- chalcopyrite ZnSiSb2: HSE06+D3 cell volume (Z = 4) 421.0 Å³
- CSi2 in No. 8: PET-OMat-S (machine-learned potential) volume of the unit cell 314.8 Å³, number of atoms in the cell 24
- Zn2STe in No. 156: Stillinger-Weber (force field) conventional cell volume (8 atoms) 192.9 Å³
- Ti3Mn3Sn2 in P-6m2: MACE-MPA-0 (machine-learned potential) volume of the unit cell 131.0 Å³, number of formula units Z 1
- intermetallic Au3Cu3Sn2 in No. 47: PET-OMat-S (machine-learned potential) conventional cell volume 136.9 Å³, number of atoms in the cell 8
- K3BP2 in C2/c: r2SCAN+rVV10 cell volume 679.7 Å³, number of formula units Z 4
- In5P4Sb in No. 8: PET-OMAD-S+D3(BJ) (machine-learned potential) volume of the unit cell 523.4 Å³, number of formula units Z 2, volume per atom 26.17 Å³
- intermetallic Th2Co15Zn2 in No. 166: r²SCAN cell volume (hexagonal axes) 750.7 Å³, number of atoms in the cell 57, volume per atom 13.17 Å³